Values from experiment

When FeSe (B10, P4/nmm, Z = 2) is measured, the unit cell volume is 79 Å³.
Researchers measured Cr5S6 (hP22, P-31c, 22 atoms per cell) and found that its unit cell volume is 357 Å³.